Simulation summary

## CeTi$_{2}$Ga$_{2}$Sb (cerium titanium gallium antimonide) (space group P4mm)
DFT (PBEsol) results
remark: another spin order may be lower
net moment: 0.88 μB/formula unit

## MgTi$_{3}$V$_{2}$Si$_{2}$O$_{16}$ (space group P2$_{1}$/c)
r2SCAN meta-GGA results
net moment: 0.00 μB/formula unit

## Ce3Pt2Sn3 (space group Cmcm)
r2SCAN meta-GGA results
net moment: 0.00 μB/formula unit

## MoFe2B4 (space group Immm)
WC results
remark: other calculations of this phase find no net moment
net moment: 1.43 μB/formula unit

## Rb$_{2}$(SeH)I (space group P2$_{1}$/m)
r2SCAN+rVV10 results
net moment: 0.00 μB/formula unit

## P$_{2}$NH$_{3}$S$_{2}$ (space group P1)
r2SCAN+D4 results
net moment: 0.00 μB/formula unit

## Sc2TiBeC4 (space group Immm)
r2SCAN meta-GGA results
net moment: 0.00 μB/formula unit

## Hf$_{4}$TiN$_{4}$ (hafnium titanium nitride) (space group I4/m)
DFT (PBEsol) results
net moment: 0.00 μB/formula unit

## LaCr$_{2}$B$_{6}$ (lanthanum chromium boride) (space group Immm)
r2SCAN meta-GGA results
net moment: 0.00 μB/formula unit

## Ba$_{2}$IrPt$_{3}$Ge$_{4}$ (barium iridium platinum germanide) (space group P$\bar{4}$m2)
r2SCAN meta-GGA results
net moment: 0.00 μB/formula unit

## Sr3Ga4O9 (space group P-1)
r2SCAN meta-GGA results
net moment: 0.00 μB/formula unit

## NbV$_{3}$As$_{4}$Te$_{4}$ (space group C2)
DFT (PBEsol) results
remark: another spin order may be lower
net moment: 2.66 μB/formula unit

## Ru<sub>2</sub>USi<sub>2</sub> (space group I4/mmm)
r2SCAN+rVV10 results
net moment: 2.29 μB/formula unit

## LiEuPSe$_{4}$ (space group Ama2)
DFT-LDA results
remark: in its own antiferromagnetic order
net moment: 0.00 μB/formula unit

## FeCoGa (space group I4mm)
AM05 results
remark: other calculations of this phase find no net moment
net moment: 3.40 μB/formula unit

## LiVF$_{3}$ (lithium vanadium fluoride) (space group P6$_{3}$/mmc)
HSE06 hybrid DFT results
remark: not the ground state
net moment: 3.0 μB/formula unit